DFT results

compound & space group & system & functional & remark & result \\
\hline
RbCuF$_5$ & #123 & - & DFT-r2SCAN & - & volume 16.4 Å^3/atom \\
Fr$_4$OsO$_4$ & #87 & - & r²SCAN+rVV10 shifted to the HSE06 gap & - & ordinary refractive index at 589 nm 2.15; refractive index for 589 nm light polarised parallel to the c-axis 2.04 \\
cotunnite-type PbBr$_2$ & - & holes & r²SCAN + spin-orbit coupling & - & thermopower S with 1e+18 carriers/cm³ at 900 K 848 μV/K; thermopower S with 1e+19 carriers/cm³ at 900 K 649 μV/K; thermopower S with 1e+20 carriers/cm³ at 900 K 451 μV/K; thermopower S with 1e+21 carriers/cm³ at 900 K 252 μV/K \\
Ba$_4$Au$_2$AsP & #10 & - & r²SCAN and r²SCAN+rVV10 & - & ω$_{LO}$,max 224 1/cm \\
CsTmS$_2$ & #166 & - & r²SCAN+rVV10 & - & average Bader charge of Cs 0.78 e; average Bader charge of Tm 1.99 e; average Bader charge of S -1.39 e \\
HfScZnGa & F-43m & - & DFT-r2SCAN & without LO-TO splitting & highest Γ-point phonon frequency 236 1/cm \\
MnSO$_4$·H$_2$O & #15 & - & r²SCAN+U & - & net magnetic moment μ 0.00 μ_B/atom \\
BiSBr & #156 & - & HSE06+D3 & - & min. optical phonon freq. at Γ (imag. as negative) 70.90 1/cm \\
MgCuAl$_4$ & #63 & - & DFT-r2SCAN & - & 3d-projected local density of states at the Fermi level per eV per copper atom 0.067; 3p-projected local density of states at the Fermi level per eV per aluminum atom 0.26 \\
C₁₆H₂₀AuN₄NaO₄S₆ & P1̄ & - & DFT-HSE06 & - & calculated energy gap 2.17 eV \\
Ca2La3Sn3 & P63/mcm & - & DFT-r2SCAN & - & E_above_hull 0.0 meV atom⁻¹; E$_{coh}$ 4.06 eV per atom; ρ 5.28 g/cc; formation energy with SOC -0.848 eV per atom \\
BaPdBi$_2$ & #65 & - & r²SCAN+rVV10 & - & Ba-site V$_{zz}$ 1.80 ×10²¹ V/m²; (V$_{xx}$ − V$_{yy}$)/V$_{zz}$ at the Ba site 0.01; absolute value of the nuclear quadrupole coupling constant of barium 10.3 MHz; max. NQR freq. (Ba) 5.13 MHz; Pd-site V$_{zz}$ 13.1 ×10²¹ V/m²; (V$_{xx}$ − V$_{yy}$)/V$_{zz}$ at the Pd site 0.18 \\
Ge/In0.5625Ga0.4375P on Ge(110) & - & - & HSE06 + spin-orbit coupling & - & VBO (first layer − the second layer) 0.958 eV; calculated band gap of the first layer 0.716 eV; calculated band gap of the second layer 1.85 eV \\
GdMg & P4/mmm & - & DFT-r2SCAN & - & unscreened Drude plasma energy 2.49 eV; minimum Drude plasma frequency over polarization directions 2.44 eV; solar absorptivity of the opaque material 49 %; visible transmittance T$_{vis}$ at a film thickness of 10 nm 33 %; interband ε$_2$ averaged over 800–2500 nm 24 \\
RhSbBr$_6$ & #5 & 121Sb Mössbauer effect & r²SCAN+rVV10 & - & Sb IS vs. InSb -9.80 mm/s; e²qQ for Sb -1.62 mm/s; Sb-site V$_{zz}$ 3.70 ×10²¹ V/m²; (V$_{xx}$ − V$_{yy}$)/V$_{zz}$ at the Sb site 0.20 \\
SnBr$_2$ & #62 & - & r²SCAN+rVV10 & - & conduction-band density-of-states effective mass 2.0 m₀; effective density of states at the conduction band edge at 300 K 7e+19 per cm³; energy separation to the next conduction band 0.03 eV; effective mass of holes 1.4 m₀; density of states effective mass of holes 3.0 m₀; hole effective density of states (Nv) at 300 K 1.3e+20 per cm³ \\
HfO$_2$ & #29 & substitutional magnesium on the hafnium site complexed with substitutional strontium on the hafnium site & PBE0 & - & binding energy E$_b$ ((Mg$_\text{Hf}$–Sr$_\text{Hf}$)′′′′ formed from Mg$_\text{Hf}$′′ + Sr$_\text{Hf}$′′, positive means attraction) -0.56 eV \\
Na3Y2MnSe6 & C2/m & - & DFT-r2SCAN & - & site-resolved magnetic moment (Mn) 3.98 μB \\
Sr$_2$BiInO$_6$ & #14 & - & DFT-r2SCAN & - & shear modulus 64.9 GPa; Young's modulus 168 GPa; Poisson's ratio 0.29; ρ 6.95 g/cc; inverse volume compressibility 134 GPa; A^U 0.05 \\
YZrAu4 & P4/mmm & - & DFT-r2SCAN & - & shortest Au–Au distance 2.86 Å; closest Zr–Au contact distance 2.91 Å; closest Y–Au contact distance 3.01 Å \\
GaZr$_2$Te$_4$ & #12 & - & r²SCAN+rVV10 & - & absorptive part of the interband relative permittivity at 0.5 eV 7.2; absorptive part of the interband relative permittivity at 0.75 eV 4.5; absorptive part of the interband relative permittivity at 1 eV 8.7; absorptive part of the interband relative permittivity at 1.25 eV 14; absorptive part of the interband relative permittivity at 1.5 eV 15; absorptive part of the interband relative permittivity at 2 eV 6.6 \\
V3Al2B2 & Cmmm & - & r²SCAN, with independent particles & - & 365 nm k value of the film 2.19; film refractive index at 365 nm 2.92 \\
SbSeS$_5$ & #1 & - & r²SCAN+rVV10 & - & number of 5s electrons per antimony atom in filled states 1.8; occupied Sb 5s band center relative to the valence band maximum -8.21 eV; number of 5p electrons per antimony atom in filled states 2.5; number of 4p electrons per selenium atom in filled states 3.9; occupied Se 4p band center relative to the valence band maximum -3.22 eV; number of 3p electrons per sulfur atom in filled states 4.2 \\
LiH$_2$PO$_4$ & #33 & CB electrons & r²SCAN + spin-orbit coupling & - & peak thermoelectric power factor per relaxation time at 300 K 3.1 ×10¹⁰ W/(m K² s); peak thermoelectric power factor per relaxation time at 600 K 8.7 ×10¹⁰ W/(m K² s); peak thermoelectric power factor per relaxation time at 900 K 16 ×10¹⁰ W/(m K² s) \\